{"formula": "BaSrZr2O6", "sg": "Imm2", "case": "+1% uniaxial strain along [100]", "xc": "rSCAN", "remark": "doubtful", "direction-averaged hole mass m_h (harmonic mean) [m₀]": 2.406}
{"formula": "Mg2Pb5S5Se2", "sg": "R3m", "xc": "BEEF-vdW", "direction-averaged hole mass m_h (harmonic mean) [m₀]": 0.200}
{"formula": "Ge2BiNbO6", "sg": "R3", "xc": "rVV10", "direction-averaged hole mass m_h (harmonic mean) [m₀]": 1.084, "G_H [GPa]": 21.01, "VRH-averaged elastic modulus E [GPa]": 54.38, "elastic modulus C11 [GPa]": 145.6, "elastic modulus C12 [GPa]": 72.03}
{"formula": "YScCu2O2S2", "sg": "P4mm", "xc": "GGA-PBEsol", "direction-averaged hole mass m_h (harmonic mean) [m₀]": 0.737}
{"formula": "Al2Se2ClBr", "sg": "Cm", "xc": "rVV10", "direction-averaged hole mass m_h (harmonic mean) [m₀]": 0.844, "G_H [GPa]": 7.88, "VRH-averaged elastic modulus E [GPa]": 20.33, "ν (Hill average)": 0.290}
{"formula": "CaZr2SO8", "sg": "Cmmm", "xc": "MS-B86bl", "direction-averaged hole mass m_h (harmonic mean) [m₀]": 3.026}
{"formula": "Y2In2AlN5", "sg": "R-3m", "xc": "LMBJ", "direction-averaged hole mass m_h (harmonic mean) [m₀]": 0.731}
{"formula": "BaCaHf2O6", "sg": "Amm2", "xc": "GGA-PBEsol", "remark": "doubtful", "direction-averaged hole mass m_h (harmonic mean) [m₀]": 1.750}